Within DFT-r2SCAN, Rb3InV2O8 (P-3m1) is found to have a density of states effective mass for electrons of 14 mₑ, a conduction-band effective DOS at room temperature of 1.3e+21 cm^-3, an E_CB2 − E_CB1 of 0.14 eV, a hole effective mass of 3.5 mₑ, a hole density-of-states effective mass of 14 mₑ and an effective density of states in the valence band at room temperature of 1.3e+21 cm^-3. Within SevenNet-l3i5 (machine-learned potential), La2C2O (C2/c) is found to have a bulk modulus B of 94 GPa. Within HSE06+D3, BiSbSe3 (Pnma) is found to have an average volume per atom of 26 Å^3/atom. Within DFT-r2SCAN, Mg2CrRh3 (Cmmm) is found to have a shear modulus of elasticity of 79.1 GPa, a modulus of elasticity in tension of 201 GPa, a Poisson's coefficient ν of 0.27, a crystallographic density Dx of 7.94 g/cc, a bulk modulus of 147 GPa and an elastic anisotropy index Aᵁ of 0.28. Y2O2(CO3) (Cmcm) was studied in DFT-r2SCAN, where its average electron effective mass equals 1.20 mₑ. Within DFT-r2SCAN, CaMgCu2 (R-3m) is found to have a hyperbolic window width of 0.00 eV and a mean imaginary dielectric constant ε₂ due to interband transitions at wavelengths of 800 to 2500 nm of 26. Within DFT-r2SCAN, the 193Ir Mössbauer effect in Dy2Ir3Ge5 (Ibam) is found to have a ⟨δ⟩ relative to Ir metal of -0.01 mm/s. Ni4Ag (R-3m) was studied in HISS, where its magnetic moment per atom equals 0.7 Bohr magnetons per atom. Ni3PtPd8Tl4 (I4/mmm) was studied in SOGGA, where its N(E) within ~0.4 eV of EF equals 1.012 states/eV per atom, its degree of spin polarisation around EF equals -28.36 %, its maximum local spin moment equals 0.495 Bohr magnetons and its ΔH_mix relative to PtPd2Tl (P4/mmm) and NiPd2Tl (P4/mmm) equals 3.659 meV per atom. Within DFT-HSE06, C15H9BrMnN3O3 (P-1) is found to have a calculated direct band gap of 3.04 eV and a calculated band gap with SOC of 2.97 eV. Within DFT-r2SCAN, CsK2AlO3 (C2/m) is found to have an Al quadrupolar coupling constant CQ (absolute value) of 10.3 MHz and a highest zero-field quadrupole resonance frequency of the Al nuclei of 3.08 MHz. Ni5PdPt6 (Immm) was studied in r²SCAN+SOC, where its spin-only saturation magnetization μ₀M_s equals 0.51 T.